* Sr2Cu2IrO5 (space group C2/c): DFT-r2SCAN (remark: the magnetic order is undecided) magnetic moment 1.0 μB/formula unit
* ZnAl2Si2 (space group Pmm2): DFT-r2SCAN net magnetic moment 0.00 μB per formula unit
* HgK4As2 (space group R-3m): HSE06+D3 net moment per formula unit 0.00 μB
* LaPd3S4 (space group Pm-3n): DFT (LDA) net moment per formula unit 0.00 μB
* Al3BO6 (space group P2_1): DFT-HSE06 total magnetic moment 0.00 μB per formula unit
* Hf2NiO6 (space group P4_2/mnm): r2SCAN+U total spin moment 0.00 μB per formula unit
* MnSbPO5 (space group C2/m): DFT-r2SCAN magnetic moment 0.00 μB/formula unit
* VCa3O6 (space group R-3): DFT-r2SCAN net moment 1.0 μB per formula unit